Q: What does SCAN+rVV10 give for BaTiBi2 (space group Cmcm)?
A: The cell volume V (Z = 4) is 521.6 Å³.

Task: estimate the WC result for CdAu2Sn intermetallic (space group Fm-3m).
Answer: unit-cell volume (Z = 4) 319.9 Å³ and volume per atom 19.99 Å³

Q: What does PBEsol give for Rh2Pt3 intermetallic (space group I4/mmm)?
A: The unit cell volume (10 atoms) is 144.1 Å³.

Q: What does PBEsol give for potassium magnesium rhodium chloride (KMgRhCl6) (space group P312)?
A: The cell volume V is 235.5 Å³ and the number of formula units Z is 1.

Task: estimate the PBEsol result for hafnium nickel silicide (Hf3NiSi4) (space group Pm).
Answer: cell volume V 126.3 Å³ and number of formula units Z 1

Q: What does r²SCAN give for Zr2Rh3Pd3 intermetallic (space group Pmmm)?
A: The unit cell volume is 124.6 Å³, the number of atoms in the cell is 8 and the volume per atom is 15.58 Å³.

Q: What does PBEsol0+SOC give for HgZnSeTe (space group P3m1) (remark: doubtful: the cell isn't fully relaxed)?
A: The cell volume is 333.7 Å³ and the number of formula units Z is 3.

Task: estimate the PBE result for Th2N2Te (space group I4/mmm).
Answer: cell volume V 221.9 Å³ and number of atoms in the cell 10

Task: estimate the r²SCAN result for Ba2Ca4N (space group I4/mmm).
Answer: unit cell volume (Z = 2) 584.8 Å³

Q: What does r²SCAN give for Y2AuPb (space group P21/m)?
A: The volume of the conventional unit cell (8 atoms) is 213.0 Å³.

Q: What does HSE06 give for Cd6SeSTe4 (space group C2)?
A: The unit cell volume (Z = 2) is 692.7 Å³ and the volume per atom is 28.86 Å³.

Task: estimate the r2SCAN0 result for In3BP3Sb (space group Amm2).
Answer: unit cell volume 372.4 Å³ and number of atoms in the cell 16

Q: What does r²SCAN give for Ga2O3 (gallia) (space group Im-3m)?
A: The volume of the unit cell is 545.0 Å³ and the number of formula units Z is 10.

Task: estimate the HSE06 result for copper niobium sulfide (CuNbS2) (space group P63mc).
Answer: unit cell volume 130.5 Å³ and number of atoms in the cell 8

Task: estimate the PBE result for zirconium nickel silicide (ZrNiSi2) (space group P4/mmm).
Answer: unit cell volume 58.46 Å³ and number of atoms in the cell 4

Q: What does r²SCAN give for radium strontium aluminum arsenide (Ra2SrAl2As4) (space group C2/m)?
A: The unit cell volume (Z = 2) is 532.1 Å³.

Task: estimate the r²SCAN result for CoF3 (cobaltic fluoride) (space group R-3c).
Answer: unit cell volume (hexagonal axes) 281.3 Å³ and number of formula units Z 6

Task: estimate the r²SCAN result for YTa2Pd9 intermetallic (space group P4/mmm).
Answer: volume of the unit cell (12 atoms) 190.2 Å³

Q: What does PET-OMat-S (machine-learned potential) give for TiTa2Mo intermetallic (space group Fm-3m)?
A: The unit cell volume is 274.9 Å³ and the number of atoms in the cell is 16.

Q: What does PET-OMat-S (machine-learned potential) give for Hf5Zr3S4 (space group Cm)?
A: The conventional cell volume is 475.3 Å³ and the number of formula units Z is 2.

Task: estimate the HSE06 result for AgCuPS4 (space group I-4).
Answer: unit-cell volume (14 atoms) 308.7 Å³ and volume per atom 22.05 Å³

Task: estimate the SevenNet-0+D3(BJ) (machine-learned potential) result for indium gallium telluride (InGa5Te6) (space group Cm).
Answer: volume of the unit cell 728.8 Å³ and number of formula units Z 2

Q: What does PET-MAD-S 1.6 (machine-learned potential) give for LiF2H (space group R-3m)?
A: The volume of the unit cell (hexagonal axes) is 99.96 Å³ and the number of formula units Z is 3.

Q: What does PET-MAD-S 1.6+D3(BJ) (machine-learned potential) give for β-vanadia (space group P21/m)?
A: The volume of the conventional unit cell (Z = 2) is 156.8 Å³.